DFT results

* Pd3CuAu2 (Cmmm): r²SCAN DOS at the Fermi level 0.49 per eV per atom
* Ba2TiAs2 (Ibam): r2SCAN+rVV10 DOS at the Fermi level 0.58 per eV per atom
* Hf6TaIn5 (Cmmm): r²SCAN DOS at the Fermi level 0.58 per eV per atom
* Hf2ZrPd4P4 (Pm): r²SCAN DOS at the Fermi level 0.097 per eV per atom
* Mg6Pd16Si7 (Fm-3m): r²SCAN DOS at the Fermi level 0.43 per eV per atom
* epsilon-Ni3N: r²SCAN DOS at the Fermi level 0.53 per eV per atom
* ErTl (Pm-3m): r²SCAN DOS at the Fermi level 0.72 per eV per atom
* ThCu6 (Pnma): r²SCAN DOS at the Fermi level 0.44 per eV per atom
* W2RhPt6 (C2/m): r²SCAN DOS at the Fermi level 0.77 per eV per atom
* Y2Pd12Ga7 (P-3): r²SCAN DOS at the Fermi level 0.44 per eV per atom
* Tb2CoGe2 (C2/m): r²SCAN DOS at the Fermi level 0.47 per eV per atom
* Ca2ZrTiAs4 (P2/m): r²SCAN DOS at the Fermi level 0.17 per eV per atom
* CePd2Sn3 (Pbcm): r²SCAN DOS at the Fermi level 0.41 per eV per atom
* Ca2LaNi8Pt (R-3m): r²SCAN DOS at the Fermi level 0.60 per eV per atom
* Sr5Si6 (Cmmm): r²SCAN DOS at the Fermi level 0.49 per eV per atom
* Fe4Pd15Cu (P4/mmm): r²SCAN DOS at the Fermi level 0.63 per eV per atom